DFT results

Crystal & Space group & Case & Theory & Remark & Result \\
\hline
La3 Ni4 Y1 & Cm & - & LAK & - & calculated band gap 0.00 eV \\
cubic yttria & Ia-3 & chlorine substitutional on oxygen (Cl_O) & HSE06 & further charges may be stable & transition level ε(0/1+) measured from the VBM 4.87 eV; transition level ε(0/1+) measured down from the CBM 0.78 eV; transition level ε(1-/0) measured from the VBM 5.49 eV; transition level ε(1-/0) measured down from the CBM 0.16 eV \\